Calculated properties

| Compound | Space group | Case | Method | Remark | Result |
|---|---|---|---|---|---|
| MgHgSeS | R3m | - | DFT (r2SCAN) | - | one-dimensional root-mean-square displacement of mercury at 0 K 5.0 pm; one-dimensional root-mean-square displacement of mercury at room temperature 20.3 pm |
| ScTi2InN | P4/mmm, #123 | - | DFT (r2SCAN) | - | average net Bader charge per Sc atom 1.47 e; average net Bader charge per Ti atom 1.16 e; average net Bader charge per In atom -1.73 e; average net Bader charge per N atom -2.05 e |
| Ba2Y2O5 | C2/m, #12 | substitutional Mn impurity at the Y site, in the growth that favours it most | r2SCAN with HSE06 band edges | further charges may be stable | formation energy at the VBM for charge state +1 0.05 eV; formation energy at the VBM for charge state -1 4.26 eV |
| BaSi2P2 | P42mc, #105 | - | HSE06 + SOC | - | undoped Seebeck coefficient α at 900 K (scattering rate ∝ DOS) 683 μV K⁻¹ |
| InCu3O2 (110) | Cmce, #64 | 6.9 Å film | DFT-PBEsol | - | surface ionisation energy 4.7 eV |
| GaGeTe | R-3m, #166 | hole transport | HSE06 + SOC | - | Seebeck coefficient (1e+18 cm⁻³ doping, 300 K) 328 μV K⁻¹; Seebeck coefficient (1e+19 cm⁻³ doping, 300 K) 154 μV K⁻¹; Seebeck coefficient (1e+20 cm⁻³ doping, 300 K) 47 μV K⁻¹ |
| La3YP4 | Cmmm | - | r2SCAN+rVV10 | - | 11 component of the elastic stiffness tensor in Voigt notation 145 GPa; 12 component of the elastic stiffness tensor in Voigt notation 29.2 GPa; 13 component of the elastic stiffness tensor in Voigt notation 67.1 GPa; 22 component of the elastic stiffness tensor in Voigt notation 184 GPa; 23 component of the elastic stiffness tensor in Voigt notation 29.1 GPa; 33 component of the elastic stiffness tensor in Voigt notation 145 GPa |
| La2NiGa10 | I4/mmm | - | DFT (r2SCAN) | - | ħω_p (intraband, unscreened) 3.45 eV; smallest principal value of unscreened ħω_p 2.05 eV; lowest plasmon energy 14.32 eV; plasmonic quality factor −ε1/ε2 at 633 nm 0.08; total solar absorptance of an opaque surface 37 %; daylight transmittance of a 10 nm film 15 % |